{"formula": "SnS2", "sg": "#122", "xc": "r2SCAN+rVV10", "cell volume V (12 atoms) [Å³]": 324.2}